## CdSnAs2(100) (I-42d)/AlInAs2(001) (P-4m2) [zincblende (100)], fit 4
r²SCAN+rVV10 results
shortest distance across: 2.41 Å

## tungsten triboride (WB3) [#187]
r2SCAN meta-GGA results
magnetic moment: 0.00 μB/atom

## Hg3SeTe2 [I-4m2], -2.25% uniaxial strain along [100], other dimensions held
GGA-PBEsol results
lowest optical phonon at the zone centre (negative if imaginary): 14.89 cm⁻¹

## Al2ZrO5 [#63], -1% isotropic strain within the (001) plane
r2SCAN meta-GGA results
lowest optical phonon at the zone centre (negative if imaginary): -73.22 cm⁻¹
mean electronic relative permittivity: 3.437
long-wavelength refractive index (mean over directions): 1.854

## Ta8InTe [Cmcm]
r²SCAN+rVV10 results
volume: 19.6 Å³/atom

## Fr2TcBr6 [#225]
r²SCAN+rVV10 shifted to the HSE06 gap results
onset of direct absorption at 10 per μm: 3.04 eV
direct absorption at 589 nm: 0.00 per μm
efficiency of an ideal solar cell 0.5 μm thick by direct absorption: 4.8 %

## RuCo2PtAl4 [#166]
r2SCAN meta-GGA results
bulk modulus: 205 GPa

## InAl7N8 [Cm], interstitial Al, in equilibrium with the phases into which the crystal would decompose
r²SCAN with HSE06 band edges results
formation energy with Fermi level at valence band top (charge +3): -0.38 eV

## Ti3RhAl2N [Fd-3m]
r2SCAN meta-GGA results
states at the Fermi level: 0.55 per eV per atom

## Ca4Pd2Zn3 [#12]
r2SCAN meta-GGA results
states at the Fermi level: 0.53 per eV per atom

## CsPd2Cl5 [#62]
r²SCAN+rVV10 results
electron density of states mass: 5.2 m_e
effective density of conduction states at 300 K: 3e+20 per cm³
distance to the next conduction band: 0.00 eV
hole mass: 11 m_e
hole density of states mass: 12 m_e
effective density of valence states at 300 K: 1.1e+21 per cm³

## Hf3TiCN2 [#107]
HSE06 hybrid DFT results
volume: 12.9 Å³/atom